Compound  System  Functional  Thermopower at n = 10¹⁹ cm⁻³ and T = 900 K with a scattering rate proportional to the density of states [μV/K]  Thermoelectric power for 10¹⁹ holes/cm³ at 900 K in the DOS scattering model [μV/K]
perovskite BiSrO3  temperature: 900, bands: hse06, doping: 19  Boltzmann transport with scattering in proportion to the density of states (r2SCAN's bands fitted to HSE06's, with spin-orbit coupling)  -266  517